First-principles data

Calculations on RuCsCl6 (R-3m) with r2SCAN+rVV10 yield an average electron effective mass of 42.00 mₑ.
Calculations on VCa7N6 (Pbcn) with DFT (r2SCAN) yield an average electron effective mass of 5.40 mₑ.
Calculations on SnH3Cl (Cmc2_1) with r2SCAN+rVV10 yield an average electron effective mass of 0.51 mₑ.
With DFT (r2SCAN), we obtain for CdRbB3O6 (C2/c) an average electron effective mass of 0.59 mₑ.
Calculations on Ta2Ca4O9 (P-3c1) with DFT (r2SCAN) yield an average electron effective mass of 5.50 mₑ.
With DFT (PBEsol), we obtain for ScLi2RbSb2 (P-3m1) (remark: doubtful) an average electron effective mass of 0.70 mₑ.
Calculations on HgSnCs2Cl6 (R-3) with DFT (PBEsol) (remark: doubtful) yield an average electron effective mass of 0.23 mₑ.
Calculations on FeICl5 (C2/c) with r2SCAN+U+rVV10 yield an average electron effective mass of 1.50 mₑ.
Calculations on Cs3KPb4O6 (R3) with hybrid DFT (HSE06) yield an average electron effective mass of 0.42 mₑ.
Calculations on Al3Ga2Sc3P8 (Cmm2) (ε_biax = -0.8% in the (001) plane) with DFT (PBEsol) yield an average electron effective mass of 0.34 mₑ.
Calculations on Mg(OH)F (Pnma) with DFT (r2SCAN) yield an average electron effective mass of 0.49 mₑ.
Calculations on VOF3 (Cm) with r2SCAN+rVV10 yield an average electron effective mass of 47.00 mₑ.
With rVV10, we obtain for LuBi3O4Br4 (I4mm) an average electron effective mass of 0.29 mₑ.
Calculations on CaNa4Si2Se6 (C2) with DFT (r2SCAN) yield an average electron effective mass of 0.77 mₑ.
With DFT (r2SCAN), we obtain for K2Ca3Si3O10 (P-1) an average electron effective mass of 0.53 mₑ.
Calculations on C4H8Cl4N3O2P3 (Cc) with r2SCAN+rVV10 yield an average electron effective mass of 12.00 mₑ.
With DFT (r2SCAN), we obtain for AcHgRb2F8 (P-1) an average electron effective mass of 26.00 mₑ.
With DFT (r2SCAN), we obtain for NbScSr2O6 (Fm-3m) an average electron effective mass of 0.62 mₑ.
With DFT (PBEsol), we obtain for Ag3CoC6N6 (P-31m) an average electron effective mass of 1.45 mₑ.
With DFT (PBEsol), we obtain for epsilon-In2S3 (uniaxial strain ∥ [11-20]: +1%) an average electron effective mass of 0.07 mₑ.
With DFT (r2SCAN), we obtain for PtAgNaH6 (P312) an average electron effective mass of 0.59 mₑ.
With DFT (PBEsol), we obtain for Mg3HgS4 (R3m) an average electron effective mass of 0.18 mₑ.
Calculations on Ga2HgSi6Se2 (R-3m) with HSE06 with spin-orbit coupling where it matters, over all directions yield an average electron effective mass of 0.34 mₑ.
Calculations on PuZnRa2O6 (Fm-3m) with DFT (r2SCAN) yield an average electron effective mass of 9.80 mₑ.
With DFT (r2SCAN), we obtain for VKO3 (P2_1/m) an average electron effective mass of 7.80 mₑ.
Calculations on WCaO4 (I4_1/amd) with DFT (r2SCAN) yield an average electron effective mass of 1.20 mₑ.
With r2SCAN+rVV10, we obtain for InCdCsBr6 (P312) an average electron effective mass of 0.73 mₑ.
Calculations on LaSrSbS (R3m) with DFT (r2SCAN) yield an average electron effective mass of 0.31 mₑ.
With mBJ, we obtain for MgGa2GeN4 (Pmm2) an average electron effective mass of 0.26 mₑ.
Calculations on GaAlAsP (R3m) with DFT (r2SCAN) yield an average electron effective mass of 0.29 mₑ.
Calculations on In3Hg2Ag3Te8 (P-4) with r2SCAN+rVV10 yield an average electron effective mass of 0.05 mₑ.
With r2SCAN+rVV10, we obtain for ZnCa2O2Br2 (I4/mmm) an average electron effective mass of 0.76 mₑ.